First-principles data

Formula & Space group & Case & Theory & Remark & Result \\
\hline
Ru7U4Ge6 & Im-3m, cubic & - & DFT (r2SCAN) & - & principal component of the electric field gradient at the germanium site 1.61 ×10²¹ V/m²; EFG asymmetry parameter η at the Ge site 0.00; absolute value of eQV_zz/h at the germanium nucleus 7.65 MHz; position of the highest-frequency peak in the germanium NQR spectrum 1.27 MHz \\
Tl2GaAlS4 & I-4 & - & r2SCAN with spin–orbit coupling & - & band gap Eg including spin-orbit coupling (r2SCAN) 2.08 eV \\
Pb2Ag2S3 & C2/m, monoclinic & in the Na2Pb2S3 lattice & PET-OMAD-S (machine-learned potential) & - & lowest Γ-point phonon frequency excluding acoustic modes (imaginary reported as negative) -88.66 cm^-1 \\
InSc2Sb & I-4m2, tetragonal & - & DFT (r2SCAN) & - & number of electrons in occupied 3d states per Sc atom 1.9; band center ε_3d − EF of occupied Sc states -1.71 eV; number of electrons in occupied 5s states per In atom 1.3; band center ε_5s − EF of occupied In states -5.44 eV; number of electrons in occupied 5p states per In atom 2.4; band center ε_5p − EF of occupied In states -2.37 eV \\
Ge5Si3C6 & Cm, monoclinic & - & hybrid DFT (HSE06) & - & E_form 0.48 eV atom⁻¹ \\
Pt5Ba2Si4 & C2/m, monoclinic & - & DFT (r2SCAN) & - & electronic DOS at the Fermi energy 0.46 per eV per atom \\
cubic perovskite NbBaO3 & - & - & DFT-LDA & doubtful: it includes the strain energy of another functional's geometry & E_form -3.26 eV atom⁻¹ \\
Pb2AlTaO6 & Fm-3m & - & mBJ & - & harmonic average of the effective mass of holes over crystal directions 0.539 mₑ; median energy of optical transitions 7.286 eV \\